DFT results

crystal	symmetry	functional	result
Hf2AuIn	P4/mmm	r²SCAN	unit cell volume (Z = 1) 80.72 Å³
ZrMoN	P4/nmm	MACE-MPA-0 (machine-learned potential)	unit cell volume (Z = 2) 81.85 Å³; volume per atom 13.64 Å³
MgNi$_2$Si$_2$	Cmcm	r²SCAN	unit cell volume (Z = 4) 279.0 Å³
C2O3F6	P-1	r²SCAN+rVV10	unit cell volume 254.1 Å³; number of formula units Z 2